Simulation summary

At the PBE level, hexagonal YRh₅ (P6/mmm, hexagonal) shows a bulk modulus of 182 GPa.
At the PBE level, CaF2-type PtGa₂ shows a density of states within about 0.2 eV of the Fermi level of 0.377 states/eV per atom and a mean Fermi velocity of 10.65 10⁵ m/s.
According to PBEsol, at 300 K with vibrations, tetragonal Mg₂Rh₅GaB₂ (P4/mbm, tetragonal) has a volume at 300 K with vibrations by PBEsol of 12.67 Å³ per atom.
At the BLYP level, rhombohedral KYO₂ (R-3m, rhombohedral) (constrained to the KLaO₂ lattice) shows an elastic constant C33 of 77.55 GPa, an elastic constant C44 of 21.33 GPa, a Poisson's ratio (Hill average) of 0.174, a longitudinal speed of sound in a polycrystal of 4.893 km/s, a transverse speed of sound in a polycrystal of 3.073 km/s and an elastic Debye temperature of 373.7 K.
At the LDA level, zinc-blende BP (F-43m) shows a computed band gap of 1.1 eV. When it is measured, the band gap is 2.0 eV (zinc blende).
According to r2SCAN, KSnI3 (R-3) has a density of 3.78 g/cm³, an energy above competing phases of 19 meV/atom and a cohesive energy of 2.56 eV/atom.
According to r2SCAN, cubic HfMnFeAl (F-43m, cubic) (remark: the magnetic order is undecided) has a largest atomic moment of 3.41 μB, a magnetisation of 0.79 T and a size of the spin polarisation at Fermi level of 37 %.
At the PBEsol level, B1 ZrC shows a density of states within about 0.2 eV of the Fermi level of 0.157 states/eV per atom, a mean Fermi velocity of 5.510 10⁵ m/s, a shear modulus (Hill average) of 168.6 GPa, a Young's modulus (Hill average) of 408.7 GPa, an elastic constant C11 of 496.7 GPa and an elastic constant C12 of 106.5 GPa. In the lab, ZrC (Fm-3m) shows a shear modulus of 170 GPa (cubic, 293 K, polycrystal average from single-crystal data), a Young's modulus of 407 GPa (cubic, polycrystal, 293 K), a C11 of 472 GPa (cubic, single crystal, 298 K) and a C12 of 99 GPa (rock salt, single crystal).
At the HSE06 level, hexagonal InAs (P6₃mc, hexagonal) (constrained to the InSb lattice) shows a computed band gap of 0.0 eV. In experiments on unstrained InAs (F-43m), the band gap is 0.35 eV (bulk).
According to rSCAN, MnFe3 (Cmmm) has a density of states within about 0.2 eV of the Fermi level of 1.609 states/eV per atom and a mean Fermi velocity of 2.998 10⁵ m/s.
At the r2SCAN level, orthorhombic LiLuNi₂B₈ (Amm2, orthorhombic) shows a bulk modulus of 194 GPa.
According to r2SCAN, orthorhombic YScB₄ (Pmmm, orthorhombic) has a formation energy of -0.7 eV per atom.
According to r²SCAN+rVV10, trigonal Ni₂SnF₆ (P-31m, trigonal) has a density of 4.79 g/cm³, an energy above competing phases of 57 meV/atom and a cohesive energy of 4.34 eV/atom.
At the r2SCAN level, Th2SnPo (R-3m) shows a magnetic moment of 0.0 μB per atom.
According to r2SCAN, orthorhombic NbBeH (Cmcm, orthorhombic) has a density of 6.13 g/cm³, an energy above competing phases of -94 meV/atom, a cohesive energy of 4.54 eV/atom and a states at Fermi level of 0.12 per eV per atom.
At the PBE level, hexagonal YNi₃Al₂ (P6/mmm, hexagonal) shows a density of 5.85 g/cm³, an energy above competing phases of -10 meV/atom, a cohesive energy of 4.84 eV/atom and a states at Fermi level of 0.55 per eV per atom.
According to r2SCAN, Th3SnGe (Cmmm) has a shear modulus of 43 GPa and a Young's modulus of 110 GPa.
According to PBE, tetragonal MgRh₇H₂ (P4/mmm, tetragonal) has a formation energy of -0.1 eV per atom.
At the PBEsol+DMFT at 600 K with a fixed double counting level, KFe2P2 (I4/mmm) (double counting: fixed, kelvin: 600) shows a magnetic ions' share of the states at the poorer edge of the gap by DMFT, taken as 0 if there is no gap or a wide band sets it of 0.0 %.
According to r2SCAN, tetragonal Mn₂SnO₆ (P4₂/mnm, tetragonal) has a density of 5.91 g/cm³, an energy above competing phases of 51 meV/atom and a cohesive energy of 4.88 eV/atom.
According to r2SCAN, hexagonal LiIr (P6₃/mmc, hexagonal) has a resistivity at 300 K of a square wire 8 nm wide in r2SCAN of 10.6 μΩ cm.
According to r2SCAN, Ac3InN (Pm-3m) has a density of 8.74 g/cm³, an energy above competing phases of -81 meV/atom, a cohesive energy of 4.40 eV/atom and a states at Fermi level of 0.39 per eV per atom.
At the GW (G0W0 from PBE) level, B1 NaI shows a computed band gap of 5.8 eV. As measured, it has a band gap of 5.9 eV (300 K, Tl-activated scintillator).
At the r2SCAN level, hexagonal HfIrGe (P-62m, hexagonal) shows a volume of 16 Å³ per atom.
At the PBEsol level, rhombohedral TaWMoC₂ (R3m, rhombohedral) shows a computed band gap of 0.0 eV.
According to HSE06, orthorhombic LuO(OH) (Pca2₁, orthorhombic) has a magnetic moment of 0.0 μB per atom.
At the r²SCAN+rVV10 level, Ba2HgO3 (Immm) shows a density of 7.66 g/cm³, an energy above competing phases of 77 meV/atom and a cohesive energy of 4.35 eV/atom.
According to r2SCAN, tetragonal Cu₂VO₄ (I4₁/amd, tetragonal) (remark: the magnetic order is undecided) has a magnetic moment of 0.0 μB per atom.
At the HSE06 level, cubic ZnTiF₆ (Fm-3m, cubic) shows a computed band gap of 6.7 eV.
At the G0W0 from r²SCAN level, tetragonal Ba₄SnS₅ (I4, tetragonal) shows a least direct gap by G0W0 from r2SCAN of 3.51 eV and an excess of the least direct gap over the band gap by G0W0 from r2SCAN of 0.38 eV.
At the r²SCAN+rVV10 level, Sr2Pb3F10 (R-3m) shows an energy above competing phases of 9 meV/atom.
At the EAM (force field) level, tetragonal TiAgCuAl (P4mm, tetragonal) (remark: without LO-TO splitting) shows a highest zone-center phonon of 271 cm⁻¹.